DFT results

Sr<sub>2</sub>TiNbO<sub>6</sub> [#123] by DFT (PBEsol) -> cell volume 124.3 Å³, number of atoms in the cell 10